{"formula": "rhombohedral yttrium bismuth oxide YBiO3", "sg": "R3c, rhombohedral", "xc": "r2SCAN", "remark": "signs depend on the cell's orientation", "piezoelectric polarisation per unit strain, e15 [C/m²]": -1.83, "piezoelectric polarisation per unit strain, e22 [C/m²]": -1.61, "piezoelectric polarisation per unit strain, e31 [C/m²]": -3.17, "piezoelectric polarisation per unit strain, e33 [C/m²]": -1.87}
{"formula": "orthorhombic terbium nickel silicide Tb3NiSi2", "sg": "Pnma, orthorhombic", "xc": "r2SCAN", "elastic stiffness C11 [GPa]": 155, "elastic stiffness C12 [GPa]": 55.7, "elastic stiffness C13 [GPa]": 52.3, "elastic stiffness C22 [GPa]": 148, "elastic stiffness C23 [GPa]": 63.8, "elastic stiffness C33 [GPa]": 108}
{"formula": "triclinic MnPO4", "sg": "P-1, triclinic", "xc": "r2SCAN+U", "total magnetic moment per atom [μB/atom]": 0.00}
{"formula": "langasite-type La3Ga5HfO14", "xc": "r2SCAN", "average Bader volume of La [Å^3]": 18.9, "average Bader volume of Ga [Å^3]": 8.4, "average Bader volume of Hf [Å^3]": 9.9, "average Bader volume of O [Å^3]": 14.2}
{"formula": "monoclinic potassium iron selenide K3FeSe3", "sg": "P21/c, monoclinic", "xc": "r2SCAN", "⟨μ_spin(Fe)⟩ including induced moments [μB]": 4.67}
{"formula": "Sr2Cu6GaAl", "sg": "R-3m", "xc": "r2SCAN", "magnitude of the Cu quadrupole coupling constant [MHz]": 20.2, "frequency of the uppermost Cu NQR line [MHz]": 10.8, "V_zz at the Ga nucleus [×10²¹ V/m²]": 7.75, "asymmetry parameter of the electric field gradient at Ga": 0.00, "magnitude of the Ga quadrupole coupling constant [MHz]": 32.1, "frequency of the uppermost Ga NQR line [MHz]": 16.0}
{"formula": "film of hexagonal yttrium diboride (11-20) on tetragonal copper cadmium germanium selenide (001)", "xc": "r2SCAN+rVV10", "remark": "this method failed a lab check: work of separation", "interfacial work of separation [J m-2]": 2.01}
{"formula": "monoclinic zinc rhodium fluoride Zn2RhF8", "sg": "C2/m, monoclinic", "xc": "r2SCAN shifted to the HSE06 gap", "refractive index at 40° from [001] at a wavelength of 589 nm": 1.79, "index of refraction at 589 nm along a principal axis tilted 38° from a": 1.93, "refractive index at 589 nm for light polarized along b": 1.96}
{"formula": "Y0.967Ni0.033N", "sg": "Fm-3m", "case": "random alloy", "xc": "r2SCAN", "average magnitude of the local Ni spin moment (atomic spheres) [μB]": 1.48}
{"formula": "monoclinic cesium rubidium gadolinium fluoride CsRb2GdF6", "sg": "C2/m, monoclinic", "xc": "r2SCAN shifted to the HSE06 gap", "long-wavelength index of refraction": 1.43, "high-frequency dielectric constant ε_∞": 2.04, "index of refraction n for 589 nm light": 1.44, "static electronic birefringence": 0.003, "birefringence value (Δn) at λ = 589 nm": 0.003, "Abbe no.": 92}
{"formula": "C6H4KN3O3S", "sg": "P212121", "xc": "r2SCAN+rVV10", "first moment of the normalized potassium partial phonon density of states [1/cm]": 118, "first moment of the normalized carbon partial phonon density of states [1/cm]": 855, "first moment of the normalized oxygen partial phonon density of states [1/cm]": 484, "first moment of the normalized nitrogen partial phonon density of states [1/cm]": 674, "first moment of the normalized hydrogen partial phonon density of states [1/cm]": 1661, "first moment of the normalized sulfur partial phonon density of states [1/cm]": 654}
{"formula": "tetragonal NH4In4I5", "sg": "P-4, tetragonal", "xc": "r2SCAN", "high-frequency dielectric constant ε_∞ (r2SCAN)": 6.08}
{"formula": "rhombohedral calcium hafnium tungsten nitride Ca3Hf3WN8", "sg": "R-3m, rhombohedral", "xc": "r2SCAN", "remark": "has imaginary modes; without LO-TO splitting", "highest Γ-point phonon frequency [1/cm]": 703}
{"formula": "orthorhombic rubidium potassium aluminum antimonide RbK2AlSb2", "sg": "Ibam, orthorhombic", "xc": "r2SCAN+rVV10 shifted to the HSE06 gap", "a-axis refractive index at 589 nm": 3.31, "refractive index at 589 nm for light polarized along b": 3.04, "RI at 589 nm (along c)": 3.28}
{"formula": "Zn3Mn on amorphous ZrO2", "xc": "r2SCAN with HSE06 band edges", "remark": "a learned potential made the glass; doubtful", "p-SBH [eV]": 4.095}
{"formula": "rhombohedral magnesium scandium chromium sulfide Mg2Sc3CrS8", "sg": "R-3m, rhombohedral", "case": "at 600 kelvin", "xc": "r2SCAN", "κ_L [W/(m K)]": 5.4, "lattice thermal conductivity κ_pure of isotopically pure material [W/(m K)]": 5.4, "lattice thermal conductivity at a grain size of 100 nm [W/(m K)]": 3.3, "lattice thermal diffusivity α_L [mm²/s]": 2.8, "volumetric heat capacity at constant volume [MJ/(m³ K)]": 1.92, "C_v-weighted anharmonic phonon linewidth as % of frequency": 2.3}
{"formula": "Rh2TiAl", "sg": "I4/mmm", "xc": "r2SCAN", "interband ε_2 averaged over 800–2500 nm": 16}
{"formula": "cubic intermetallic Sr17Ca12", "sg": "I-43m, cubic", "xc": "r2SCAN", "μ_0M [T]": 0.006}
{"formula": "trigonal Cs2Sc2Sb2O7", "sg": "P-3m1, trigonal", "xc": "HSE06", "computed VBM–CBM gap [eV]": 4.66}
{"formula": "hexagonal barium gold iodide Ba3AuI5", "sg": "P-6m2, hexagonal", "xc": "r2SCAN+rVV10", "formation enthalpy [eV/atom]": -1.82}
{"formula": "tetragonal ThFeAsN", "sg": "P4/nmm, tetragonal", "xc": "HSE06", "computed VBM–CBM gap [eV]": 1.02}
{"formula": "Zn2Mo3O8", "sg": "P63mc", "case": "no spin", "lab value": "Zn2Mo3O8 (P63mc): band gap = 1.9 eV", "xc": "HSE06", "computed VBM–CBM gap [eV]": 2.99}
{"formula": "KHg12", "sg": "Im-3", "xc": "r2SCAN", "cell volume per atom [Å^3/atom]": 28.6}
{"formula": "tetragonal intermetallic Sr3YSn12", "sg": "P4/mmm, tetragonal", "xc": "r2SCAN", "average Sr Bader charge [e]": 1.28, "average Y Bader charge [e]": 1.56, "average Sn Bader charge [e]": -0.45}